gallium tantalate (space group I4_1md, #109), Ta_Ga⁰, 48-atom cell, chemical potentials of the pure elements by MACE-MPA-0 (machine-learned potential) => formation energy -3.05 eV
CoPtNiSi3 (space group R3m, #160), V_Pt⁰, 24-atom cell, chemical potentials of the pure elements by DFT-LDA (remark: doubtful: it includes the strain energy of another functional's geometry) => formation energy 2.11 eV
Cu5Sn (space group F-43m, #216), V_Cu⁰ (6-fold site), 24-atom simulation cell, Cu-rich chemical potentials by GGA-PBEsol => formation energy 0.80 eV
Fe2TeO6 (space group P42/mnm), neutral Fe vacancy, Fe-rich by r²SCAN+U => formation energy 9.01 eV
PrCd3P3 (space group P6_3/mmc, #194), V_Cd⁰, Cd-rich conditions by r2SCAN meta-GGA => formation energy 1.26 eV
ordered Ga0.5Al0.5Sb (space group R3m, #160), V_Al⁰, Al-rich conditions by r²SCAN+rVV10 => formation energy 2.74 eV
TaWS3Te (space group P1, #1), W_Ta⁰ (6-fold site), 24-atom cell, chemical potentials of the pure elements by rVV10 => formation energy 0.88 eV
Sr3As4 (space group Fdd2), neutral As vacancy, site 16b at 0.09 0.5 0.0, As-rich by r²SCAN+rVV10 => formation energy 1.62 eV
Rb2AgCuBr4Cl2 (space group I4/mmm, #139), Cu_Ag⁰, 40-atom cell, chemical potentials of the pure elements by HSE06 hybrid DFT (remark: doubtful: it includes the strain energy of another functional's geometry) => formation energy -0.40 eV
Zr6Rh7Al16 (space group Fm-3m), neutral Rh vacancy, site 4a at 0 0 0, Rh-rich by r2SCAN meta-GGA => formation energy 3.15 eV
half-Heusler TiNiSn (space group F-43m), neutral Sn vacancy, Sn-rich by r2SCAN meta-GGA => formation energy 5.06 eV
K2CdPbO4 (space group P2/m, #10), Pb_Cd⁰, 32-atom cell, chemical potentials of the pure elements by GGA-PBEsol => formation energy 0.60 eV
Sc4AsSb2Bi (space group P2/m), neutral Bi-on-Sc antisite (next to 1 As, 2 Bi and 3 Sb), 32-atom cell, from the pure elements by HSE06 hybrid DFT (remark: doubtful: it includes the strain energy of another functional's geometry) => formation energy 3.58 eV
MgCu2Zn10 (space group P-1, #2), V_Zn⁰ (14-fold site), 26-atom cell, chemical potentials of the pure elements by r²SCAN+D3(BJ) (remark: doubtful: it includes the strain energy of another functional's geometry) => formation energy 0.63 eV
Ga6Al2As3Sb5 (space group Pm, #6), V_Ga⁰ (site 2 of 6), 32-atom cell, chemical potentials of the pure elements by r2SCAN meta-GGA (remark: doubtful: it includes the strain energy of another functional's geometry) => formation energy 2.46 eV
Na4CP2O7·2H2O (space group P-4, #81), V_Na⁰, 4h site at (0.03, 0.3, 0.14), Na-rich conditions by r²SCAN+rVV10 => formation energy 4.32 eV
Sn4PtSe10 (space group P-3m1), neutral Se interstitial, 45-atom cell, from the pure elements by rVV10 (remark: doubtful: the cells may differ in a second way, such as a distortion that only some of them made, so their differences needn't come from the stated change) => formation energy 0.75 eV
LuBiO4 (space group C2/c, #15), V_Lu⁰, Lu-rich conditions by r2SCAN meta-GGA => formation energy 14.09 eV
strontium thiogallate (space group Cccm, #66), V_S⁰, 8l site at (0.23, 0.91, 0), under S-rich conditions by r2SCAN meta-GGA => formation energy 2.98 eV
Ca2Pt3Cu (space group R-3m, #166), V_Ca⁰, 24-atom cell, chemical potentials of the pure elements by DFT-LDA => formation energy 2.64 eV
ordered Sb2Se0.75S2.25 (space group P-1, #2), V_S⁰, under S-rich conditions, 2i site with fractional coordinates 0.48, 0.81, 0.21 by r²SCAN+rVV10 => formation energy 1.63 eV
RbTlClBr (space group P4/mmm, #123), V_Tl⁰, 32-atom cell, chemical potentials of the pure elements by GGA-PBEsol => formation energy 1.91 eV
LaIr2CoAl4 (space group R-3m, #166), V_Al⁰ (4-fold site), 32-atom cell, chemical potentials of the pure elements by SevenNet-l3i5 (machine-learned potential) => formation energy 1.97 eV
TaW3Se5Te3 (space group P3m1, #156), V_Se⁰ (site 2 of 5), 48-atom cell, chemical potentials of the pure elements by r2SCAN meta-GGA (remark: doubtful: it includes the strain energy of another functional's geometry) => formation energy 3.62 eV
NaCoNi2O6 (space group C2/m, #12), V_O⁰ (site 2 of 2), 30-atom cell, chemical potentials of the pure elements by r²SCAN+rVV10 => formation energy 2.65 eV
Hf2TiGeO8 (space group P2, #3), Ge_Hf⁰ (site 2 of 2), 36-atom cell, chemical potentials of the pure elements by r2SCAN meta-GGA (remark: doubtful: two programs disagree under PBEsol) => formation energy 6.40 eV
Zn2Sn2As3P (space group C2), neutral As vacancy, site 4c at 0.25 0.74 0.78, As-rich by r²SCAN+rVV10 => formation energy 1.99 eV
MgPtPdAg (space group Pmmm, #47), V_Ag⁰, 32-atom cell, chemical potentials of the pure elements by PET-OMat-S (machine-learned potential) => formation energy 1.28 eV
diopside (CaMgSi2O6) (space group C2/c), neutral O vacancy, site 8f at 0.14 0.25 0.68, O-rich by r2SCAN meta-GGA => formation energy 6.01 eV
Sn2Ge3S2Se3 (space group Cm, #8), V_Ge⁰ (next to 2 S and 4 Se), 30-atom cell, chemical potentials of the pure elements by r2SCAN meta-GGA (remark: doubtful: it includes the strain energy of another functional's geometry) => formation energy -0.17 eV
SrAuBiSe3 (space group P2_1/m, #11), Sr_Bi⁰, 24-atom cell, chemical potentials of the pure elements by WC (remark: doubtful: it includes the strain energy of another functional's geometry) => formation energy -2.68 eV
wolframite-type iron orthoniobate, V_Fe⁰, 24-atom cell, chemical potentials of the pure elements by GGA-PBEsol => formation energy 3.84 eV